Calculated properties

| Crystal | Symmetry | System | Functional | Remark | Result |
|---|---|---|---|---|---|
| hexagonal intermetallic Rh2Sn3 | P63/mmc, no. 194 | - | DFT-r2SCAN | - | real relative permittivity (n² − k²) at 633 nm 2.2; dielectric loss factor ε″ at 633 nm wavelength 14 |
| monoclinic intermetallic Mg3Pd6Ag2Au | C2/m, no. 12 | biaxially strained by +1.6% in the (001) plane | DFT-r2SCAN | - | mean density of states in a window of roughly ±0.4 eV centred on EF 0.325 states/eV per atom; E_strained − E_unstrained 5.752 meV/atom; direction-averaged in-plane stress σip (positive for tension) 3.511 GPa |
| NiAs-type beryllium telluride | P63/mmc, no. 194 | - | r²SCAN+D3(BJ) | - | mean density of states in a window of roughly ±0.2 eV centred on EF 0.145 states/eV per atom; E − EZB 542.9 meV/atom |
| cubic C(100)/orthorhombic Bi2TeO6(010) interface, coincidence cell 2 | - | - | r²SCAN+rVV10 | - | interface separation energy 4.36 J m-2; shortest interatomic distance across the interface 1.23 Å |
| tetragonal hafnium titanium nickel antimonide HfTi2Ni4Sb4 | I-42m, no. 121 | - | DFT-r2SCAN | - | n(Hf 5d) per atom summed over filled states 3.2; DOS-weighted average of E − E_VBM over occupied Hf 5d states -2.46 eV; n(Ti 3d) per atom summed over filled states 2.9; DOS-weighted average of E − E_VBM over occupied Ti 3d states -1.76 eV; n(Ni 3d) per atom summed over filled states 8.9; DOS-weighted average of E − E_VBM over occupied Ni 3d states -2.04 eV |
| monoclinic intermetallic Sr3Pt2Ga4 | C2/m, no. 12 | - | DFT-r2SCAN | - | second-order elastic constant C11 82.6 GPa; second-order elastic constant C12 33.3 GPa; second-order elastic constant C13 40.0 GPa; second-order elastic constant C22 109 GPa; second-order elastic constant C23 44.8 GPa; second-order elastic constant C33 89.9 GPa |
| monoclinic intermetallic Fe2Pt4Ni3 | C2/m, no. 12 | - | PET-OMat-S (machine-learned potential) | - | shear modulus (VRH average) 101.9 GPa; VRH Young's modulus 262.0 GPa; Poisson's ratio (Voigt–Reuss–Hill average) 0.286; vL (polycrystal) 4.721 km/s; S-wave velocity of the polycrystalline material 2.585 km/s; θD^el 365.7 K |
| ZrAl3 on Ga2AsSb(110) | - | - | DFT-r2SCAN | - | interface energy 0.82 J m-2 |
| I41/amd Sn(100) on P6/mmm YSi2(10-11), fit 3 | - | - | r²SCAN+rVV10 | - | interface separation energy 1.13 J m-2; shortest interatomic distance across the interface 2.70 Å; ΔΦ (Sn relative to YSi2) -0.0706 eV |
| orthorhombic strontium tin silicide Sr3Sn2Si2 | Immm, no. 71 | - | DFT-r2SCAN | - | plasma frequency 3.23 eV; Fermi velocity vF (rms) 4.86 ×10⁵ m/s; product of resistivity and mean free path 24.5 ×10⁻¹⁶ Ω m²; ωp,min 2.30 eV; largest principal plasma frequency 4.51 eV; product of bulk resistivity and mean free path (ρ0λ) along the optimal axis 13.8 ×10⁻¹⁶ Ω m² |
| amorphous Sb33Si25Te31Se11 | - | - | DFT-r2SCAN | a learned potential made the glass | low-frequency dielectric constant 21.950 |
| orthorhombic intermetallic ScCu2Zn5 | Immm, no. 71 | - | DFT-r2SCAN | - | heat of formation -0.18 eV per atom |